Computed values

PBEsol+DMFT predicts that TiBaP2 (R-3m, #166) (at the lattice parameters of BaHfP2) has an electronic heat capacity coefficient γ of 2.088 mJ/(mol K²).

PBEsol+DMFT predicts that Zn3Mo (Pm-3m, #221) has an electronic heat capacity coefficient γ of 3.076 mJ/(mol K²).